DFT results

With HSE06 + SOC, we obtain for positive charge carriers (holes) in laitakarite (Bi4Se3) a (S²σ/τ)_max at T = 600 K of 8.0 ×10¹⁰ W/(m K² s) and a (S²σ/τ)_max at T = 900 K of 7.3 ×10¹⁰ W/(m K² s).
Calculations on electrons as charge carriers in GaZnAsS (space group R3m) with r2SCAN + SOC yield a (S²σ/τ)_max at T = 300 K of 4.0 ×10¹⁰ W/(m K² s), a (S²σ/τ)_max at T = 600 K of 16 ×10¹⁰ W/(m K² s) and a (S²σ/τ)_max at T = 900 K of 37 ×10¹⁰ W/(m K² s).
With HSE06 + SOC, we obtain for positive charge carriers (holes) in ordered In0.5Ga0.5As (space group I-42d) a peak τ-scaled power factor σS²/τ at 300 K under the constraint abs(S) ≥ 100 μV K⁻¹ of 5.5 ×10¹⁰ W/(m K² s) and a peak τ-scaled power factor σS²/τ at 600 K under the constraint abs(S) ≥ 100 μV K⁻¹ of 24 ×10¹⁰ W/(m K² s).
Calculations on electrons as charge carriers in beta-aluminum trifluoride with r2SCAN + SOC yield a (S²σ/τ)_max at T = 300 K of 3.2 ×10¹⁰ W/(m K² s), a (S²σ/τ)_max at T = 600 K of 9.0 ×10¹⁰ W/(m K² s) and a (S²σ/τ)_max at T = 900 K of 16 ×10¹⁰ W/(m K² s).
Calculations on positive charge carriers (holes) in Mg2B24C (space group P-4n2) with r2SCAN + SOC yield a (S²σ/τ)_max at T = 300 K of 21 ×10¹⁰ W/(m K² s), a (S²σ/τ)_max at T = 600 K of 44 ×10¹⁰ W/(m K² s) and a (S²σ/τ)_max at T = 900 K of 63 ×10¹⁰ W/(m K² s).
Calculations on positive charge carriers (holes) in glaserite-type V2HoK3O8 with r2SCAN + SOC yield a (S²σ/τ)_max at T = 300 K of 24 ×10¹⁰ W/(m K² s), a (S²σ/τ)_max at T = 600 K of 30 ×10¹⁰ W/(m K² s) and a (S²σ/τ)_max at T = 900 K of 30 ×10¹⁰ W/(m K² s).
Calculations on electrons as charge carriers in CaMoO4 (calcium molybdenum oxide) (space group C2/m) with HSE06 + SOC yield a (S²σ/τ)_max at T = 300 K of 5.5 ×10¹⁰ W/(m K² s), a (S²σ/τ)_max at T = 600 K of 9.2 ×10¹⁰ W/(m K² s) and a (S²σ/τ)_max at T = 900 K of 10 ×10¹⁰ W/(m K² s).
With r2SCAN + SOC, we obtain for electrons in CoSbP (space group P21/c) (remark: The undoped crystal's own electrons and holes change the coefficient by 10 μV/K or more up to 10¹⁸ per cm³ at 300 K, up to 10²⁰ at 600 K and up to 10²⁰ at 900 K, and the second set's often at heavier doping and lower temperature too. Those values, of which some even have their sign reversed, hang on the gap, and on giving electrons and holes the same relaxation time. r2SCAN usually makes a gap too narrow. HSE06 gives these bands a gap of 0.28 eV) a peak τ-scaled power factor σS²/τ at 300 K under the constraint abs(S) ≥ 100 μV K⁻¹ of 24 ×10¹⁰ W/(m K² s).
With HSE06 + SOC, we obtain for electrons as charge carriers in TlSb4F13 (space group I-4) a peak τ-scaled power factor σS²/τ at 300 K under the constraint abs(S) ≥ 100 μV K⁻¹ of 6.0 ×10¹⁰ W/(m K² s).
Calculations on electrons as charge carriers in double perovskite strontium yttrium tantalate with r2SCAN + SOC yield a peak τ-scaled power factor σS²/τ at 300 K under the constraint abs(S) ≥ 100 μV K⁻¹ of 13 ×10¹⁰ W/(m K² s).
With HSE06 + SOC, we obtain for electrons as charge carriers in Al2CaGe2 (space group P-3m1) a (S²σ/τ)_max at T = 300 K of 12 ×10¹⁰ W/(m K² s), a (S²σ/τ)_max at T = 600 K of 38 ×10¹⁰ W/(m K² s) and a (S²σ/τ)_max at T = 900 K of 70 ×10¹⁰ W/(m K² s).
With HSE06 + SOC, we obtain for electrons in BaSb (space group P-62m) a (S²σ/τ)_max at T = 300 K of 18 ×10¹⁰ W/(m K² s), a (S²σ/τ)_max at T = 600 K of 46 ×10¹⁰ W/(m K² s) and a (S²σ/τ)_max at T = 900 K of 77 ×10¹⁰ W/(m K² s).
Calculations on positive charge carriers (holes) in weberite-type TaLa3O7 (space group Cmcm) with r2SCAN + SOC yield a (S²σ/τ)_max at T = 300 K of 8.1 ×10¹⁰ W/(m K² s), a (S²σ/τ)_max at T = 600 K of 16 ×10¹⁰ W/(m K² s) and a (S²σ/τ)_max at T = 900 K of 19 ×10¹⁰ W/(m K² s).
Calculations on electrons as charge carriers in Ge-fresnoite (barium titanium germanate) (space group P4bm) with r2SCAN + SOC yield a (S²σ/τ)_max at T = 300 K of 8.5 ×10¹⁰ W/(m K² s), a (S²σ/τ)_max at T = 600 K of 10 ×10¹⁰ W/(m K² s) and a (S²σ/τ)_max at T = 900 K of 12 ×10¹⁰ W/(m K² s).
Calculations on electrons as charge carriers in PdAgO2 (space group P2/m) with r2SCAN + SOC (remark: The undoped crystal's own electrons and holes change the coefficient by 10 μV/K or more up to 10¹⁸ per cm³ at 300 K, up to 10²⁰ at 600 K and up to 10²⁰ at 900 K, and the second set's often at heavier doping and lower temperature too. Those values hang on the gap, and on giving electrons and holes the same relaxation time. r2SCAN usually makes a gap too narrow. HSE06 gives these bands a gap of 1.23 eV) yield a (S²σ/τ)_max at T = 300 K of 12 ×10¹⁰ W/(m K² s), a (S²σ/τ)_max at T = 600 K of 28 ×10¹⁰ W/(m K² s) and a (S²σ/τ)_max at T = 900 K of 45 ×10¹⁰ W/(m K² s).
With r2SCAN + SOC, we obtain for electrons as charge carriers in ScYSrTe4 (space group P2/m) (remark: The undoped crystal's own electrons and holes change the coefficient by 10 μV/K or more up to 10¹⁸ per cm³ at 600 K and up to 10¹⁹ at 900 K, and the second set's often at heavier doping and lower temperature too. Those values hang on the gap, and on giving electrons and holes the same relaxation time. r2SCAN usually makes a gap too narrow. HSE06 gives these bands a gap of 0.73 eV) a (S²σ/τ)_max at T = 300 K of 6.8 ×10¹⁰ W/(m K² s), a (S²σ/τ)_max at T = 600 K of 23 ×10¹⁰ W/(m K² s) and a (S²σ/τ)_max at T = 900 K of 41 ×10¹⁰ W/(m K² s).